First-principles data

compound & symmetry & method & unit cell volume [Å³] & number of atoms in the cell \\
\hline
AgAuBi$_{8}$ & C222 & PBEsol & 580.8 & 20 \\